{"formula": "amorphous Si13Ga8Se50.6Te28.4", "xc": "r²SCAN+D3", "remark": "a learned potential made the glass", "formation energy E_f [eV atom⁻¹]": -0.215}
{"formula": "Se0.71Si0.16As0.13 glass", "xc": "r²SCAN+D3", "remark": "a learned potential made the glass", "formation energy E_f [eV atom⁻¹]": -0.191}